DFT results

ordered Sc₀.₂₅In₀.₂₅Al₀.₅N [Cmmm] was studied in DFT-HSE06, where its maximum first-shell Al–neighbour separation r_max equals 2.179 Å.